Simulation summary

| Compound | Space group | Functional | Remark | Result |
|---|---|---|---|---|
| tetragonal CrPd₆In | P4/mmm, #123 | r²SCAN | - | net moment 0.00 μB/formula unit |
| rhombohedral KIrCdH₆ | R3m, #160 | vdW-DF3-opt2 | - | magnetic moment 0.00 μB per formula unit |
| tetragonal FeCd₂Ag | P4/mmm, #123 | r²SCAN | another spin order may be lower | net moment per formula unit 2.83 μB |
| Co4PdNi | Amm2 | PBEsol | - | total spin moment 7.65 μB per formula unit |
| Rh4Co5Ni | P-6m2 | BEEF-vdW | another spin order may be lower | net magnetic moment 10.61 μB per formula unit |
| trigonal Ca₂H₃I | P-3m1, #164 | r²SCAN+rVV10 | - | total magnetic moment per formula unit 0.00 μB |
| tetragonal Zr₃Cd | P4/mmm, #123 | r²SCAN+rVV10 | - | magnetic moment per formula unit 0.00 μB |
| tetragonal LaOsSi | P4/nmm, #129 | r²SCAN | - | magnetic moment 0.00 μB per formula unit |
| monoclinic CrPS₄ (chromium thiophosphate) | C2/m, #12 | rev-vdW-DF2 | other calculations of this phase find no net moment | magnetic moment 3.0 μB/formula unit |
| LiVRe2O6 | R3 | r²SCAN+U | - | magnetic moment 2.0 μB/formula unit |
| TiP-type HfAs | - | r²SCAN | - | net moment 0.00 μB/formula unit |
| LiBC2N4 | I-42d | r²SCAN+rVV10 | - | total magnetic moment 0.00 μB/formula unit |
| orthorhombic Li₅V₃O₈ | F222, #22 | r²SCAN+rVV10 | - | net moment per formula unit 2.00 μB |
| TiFeSb | F-43m | PBE | - | magnetic moment per formula unit 0.95 μB |
| orthorhombic Lu₃S₃I₂Br | Pmmn, #59 | PBE | - | magnetic moment 0.00 μB per formula unit |
| orthorhombic Hf₅ZnSnSb₂ | Cmcm, #63 | r²SCAN | - | magnetic moment 0.00 μB/formula unit |
| tetragonal MnF₃ (manganese trifluoride) | I4₁22, #98 | r²SCAN+U | - | total spin moment 0.00 μB/formula unit |
| hexagonal KAuTe | P6₃/mmc, #194 | r²SCAN | - | total magnetic moment 0.00 μB per formula unit |
| cubic PbMg₇S₈ | F-43m, #216 | HSE06 | - | net magnetisation 0.00 μB per formula unit |
| Rh2TiSn | I4/mmm | PBEsol | - | magnetic moment 0.00 μB per formula unit |
| orthorhombic RbErZnSe₃ | Cmcm, #63 | r²SCAN | 4f moments left out | net magnetisation 0.00 μB per formula unit |
| PdZrF8 | P21 | r²SCAN+rVV10 | - | net magnetisation 0.00 μB per formula unit |
| B20 iron germanide | - | r²SCAN | - | total magnetic moment 0.00 μB/formula unit |
| SrRh6Ge4 | P-6m2 | r²SCAN | - | net magnetic moment 0.00 μB/formula unit |
| hexagonal Fe₁₂BP₅ | P-62m, #189 | r²SCAN | - | total magnetic moment per formula unit 22.23 μ_B |
| tetragonal BaMnSb₂ | P4/nmm, #129 | r²SCAN | - | magnetic moment per formula unit 0.00 μB |
| tetragonal CrMoN₂ | P4/mmm, #123 | PBEsol+SOC | another spin order may be lower | magnetic moment 1.86 μB/formula unit |
| monoclinic Na₃Li₃CrBr₈ | C2/m, #12 | r²SCAN+U+rVV10 | - | net magnetic moment 4.00 μB/formula unit |
| monoclinic ZrZnBi₂ | P2/m, #10 | r²SCAN+rVV10 | - | magnetic moment 0.00 μB per formula unit |
| orthorhombic Bi₃ScO₆ | Iba2, #45 | r²SCAN | - | net moment 0.00 μB/formula unit |
| tetragonal CeLaSb₂Te₂ | P4mm, #99 | PBE+D3 | another spin order may be lower | total magnetic moment 0.59 μB per formula unit |
| trigonal CaMn₂Sb₂ | P-3m1, #164 | r²SCAN | - | total magnetic moment 0.00 μB per formula unit |